## ZrNbRu$_{2}$Si$_{2}$ in Pm
r2SCAN results
electron occupation of the 3p subshell per silicon atom: 2.8
centre of gravity of the occupied Si 3p states with respect to the Fermi energy: -3.81 eV